DFT results

When TaWMo2C4 (P2/m) is calculated with DFT (r2SCAN), the unit cell volume is 84.47 Å³ and the number of atoms in the cell is 8.
When In2GaAs3 (Imm2) is calculated with DFT-PBEsol, the cell volume is 314.9 Å³, the number of atoms in the cell is 12 and the volume per atom is 26.24 Å³.
We ran DFT-PBEsol on Eu2SeS (P4/mmm) and found that its unit cell volume is 99.76 Å³ and its number of formula units Z is 1.
When InTa3(PO4)6 (Pc) is calculated with DFT (r2SCAN), the volume of the unit cell (Z = 2) is 932.3 Å³.
We ran DFT (r2SCAN) on elpasolite K2NaYF6 and found that its conventional cell volume (40 atoms) is 664.8 Å³.
We ran DFT (r2SCAN) on LiAl2H (P4/nmm) and found that its volume of the unit cell is 102.6 Å³ and its number of atoms in the cell is 8.
We ran DFT-PBEsol on YAu4In (Cmmm) and found that its volume of the conventional unit cell (12 atoms) is 230.2 Å³.
When Ag2Si4BiAs5 (P1) is calculated with DFT (r2SCAN), the unit-cell volume is 283.9 Å³ and the number of formula units Z is 1.
We ran hybrid DFT (HSE06) on BaCu2GeS4 (P3121) and found that its volume of the conventional unit cell (Z = 3) is 526.3 Å³.
When PbZrP2O8 (P-3m1) is calculated with DFT (r2SCAN), the unit cell volume (12 atoms) is 171.1 Å³.
When MgMnF4 (Cmc21) is calculated with DFT-PBE, the conventional cell volume is 320.6 Å³ and the number of atoms in the cell is 24.
We ran OFR2 on ordered GaTe0.5Se0.5 (P4mm) and found that its unit cell volume (4 atoms) is 92.41 Å³.
We ran DFT (LDA) on Zn7Ni (Fm-3m) and found that its volume of the conventional unit cell (Z = 4) is 387.0 Å³.
When MgAuSb (F-43m) is calculated with DFT (r2SCAN), the cell volume is 271.3 Å³ and the number of atoms in the cell is 12.
We ran DFT-PBEsol on Ta2VW3 (P4/mmm) and found that its unit-cell volume is 94.61 Å³ and its number of atoms in the cell is 6.
We ran SevenNet-0 (machine-learned potential) on SnO2 (P6222) and found that its unit cell volume is 210.5 Å³ and its number of atoms in the cell is 9.
When CoFe5 (Amm2) is calculated with DFT-PBEsol (remark: doubtful), the unit cell volume is 118.7 Å³, the number of formula units Z is 2 and the volume per atom is 9.894 Å³.
We ran DFT (r2SCAN) on LaAlGe (P63/mmc) and found that its unit-cell volume is 142.1 Å³ and its number of atoms in the cell is 6.
We ran DFT-PBEsol on GeTi3O8 (P-4m2) and found that its cell volume (Z = 1) is 134.6 Å³.
When Li2NaBi (Fm-3m) is calculated with DFT (LDA), the cell volume is 314.4 Å³ and the number of atoms in the cell is 16.
We ran GFN1-xTB (tight binding) on NbW3Se8 (Pmm2) and found that its cell volume (Z = 1) is 221.7 Å³ and its volume per atom is 18.47 Å³.
When ZrMoSi (Pnma) is calculated with DFT-PBEsol, the volume of the unit cell (Z = 4) is 198.3 Å³.
When BaAl2SnO6 (P4/mmm) is calculated with DFT-PBE, the unit cell volume (Z = 1) is 111.3 Å³.
We ran DFT (r2SCAN) on Ba3PbNd8Pd4O20 (Pnc2) and found that its volume of the unit cell (Z = 2) is 1084 Å³.